Within DD-r2SCANH with spin-orbit coupling, Cd2P2Se6 (cadmium phosphorus triselenide) (space group R-3) is found to have a DD-r²SCANH direct–fundamental gap difference Eg,dir − Eg of 0.09 eV.
Within DD-r2SCANH with spin-orbit coupling, GeS2 (germanium(IV) sulfide) (space group Fd-3m) is found to have a DD-r²SCANH direct–fundamental gap difference Eg,dir − Eg of 0.27 eV.
NaTlO2 (space group R-3m) was studied in DD-r2SCANH with spin-orbit coupling, where its DD-r²SCANH direct–fundamental gap difference Eg,dir − Eg equals 0.12 eV.